Q: What does MACE-MPA-0 (machine-learned potential) give for VOF (Pnma)?
A: The unit cell volume is 123.2 Å³ and the number of formula units Z is 4.

Task: estimate the rev-vdW-DF2 result for MoNbVSi6 (P2).
Answer: unit cell volume (Z = 1) 124.0 Å³

Q: What does DFT (r2SCAN) give for Rb3YF6 (Fm-3m)?
A: The unit cell volume (40 atoms) is 875.2 Å³ and the volume per atom is 21.88 Å³.

Q: What does MACE-MPA-0+D3(BJ) (machine-learned potential) give for Ba2BiNbO6 (C2/m)?
A: The unit cell volume is 322.4 Å³ and the number of formula units Z is 2.

Task: estimate the Stillinger-Weber (force field) result for Cd2SeS (R3m).
Answer: unit cell volume (hexagonal axes, 12 atoms) 314.8 Å³ and volume per atom 26.23 Å³

Q: What does DFT (PBEsol) give for Li2InGaSe2Te2 (P1)?
A: The unit cell volume is 437.3 Å³, the number of atoms in the cell is 16 and the volume per atom is 27.33 Å³.

Task: estimate the r2SCAN+rVV10 result for LiSbTeO6 (P312).
Answer: unit cell volume 107.4 Å³, number of atoms in the cell 9 and volume per atom 11.93 Å³

Task: estimate the DFT (r2SCAN) result for InAl3AsSb3 (P3m1).
Answer: unit cell volume 232.8 Å³ and number of atoms in the cell 8